We ran DFT-PBEsol on Ba2TiSnO6 (P4/mmm) and found that its unit cell volume is 134.0 Å³, its number of formula units Z is 1 and its volume per atom is 13.40 Å³.

We ran DFT-PBEsol on orthorhombic Ca2InN (Cmcm, orthorhombic) and found that its unit cell volume (Z = 4) is 341.6 Å³ and its volume per atom is 21.35 Å³.